{"formula": "LiLa(CN2)2", "sg": "P21/m", "case": "T = 600 K", "xc": "DFT (r2SCAN)", "frequency below which heat is carried in 100 nm grains (50%) [cm-1]": 75}
{"formula": "Sr2Ca2As2O", "sg": "I4/mmm", "case": "at 600 K", "xc": "r2SCAN+rVV10", "frequency below which heat is carried in 100 nm grains (50%) [cm-1]": 73, "frequency below which heat is carried in 100 nm grains (90%) [cm-1]": 271}
{"formula": "SbO(AsO4)", "sg": "C2/c", "case": "T = 300 K", "xc": "DFT (r2SCAN)", "frequency below which heat is carried in 100 nm grains (50%) [cm-1]": 80, "frequency below which heat is carried in 100 nm grains (90%) [cm-1]": 224}
{"formula": "Mg2FeTaO6", "sg": "R3", "case": "T = 600 K", "xc": "r2SCAN+U", "frequency below which heat is carried in 100 nm grains (50%) [cm-1]": 79, "frequency below which heat is carried in 100 nm grains (90%) [cm-1]": 249}
{"formula": "Si2Te", "sg": "Cmcm", "case": "at 600 K", "xc": "r2SCAN+rVV10", "frequency below which heat is carried in 100 nm grains (50%) [cm-1]": 81, "frequency below which heat is carried in 100 nm grains (90%) [cm-1]": 221}
{"formula": "ZnNi2O4", "sg": "I41/a", "case": "at 600 K", "xc": "r2SCAN+U", "frequency below which heat is carried in 100 nm grains (50%) [cm-1]": 97, "frequency below which heat is carried in 100 nm grains (90%) [cm-1]": 261}
{"formula": "Ca3TeO6", "sg": "R-3", "case": "T = 300 K", "xc": "DFT (r2SCAN)", "frequency below which heat is carried in 100 nm grains (50%) [cm-1]": 85, "frequency below which heat is carried in 100 nm grains (90%) [cm-1]": 190}
{"formula": "SnGe2O4", "sg": "P42/mbc", "case": "T = 300 K", "xc": "DFT (r2SCAN)", "frequency below which heat is carried in 100 nm grains (50%) [cm-1]": 59, "frequency below which heat is carried in 100 nm grains (90%) [cm-1]": 199}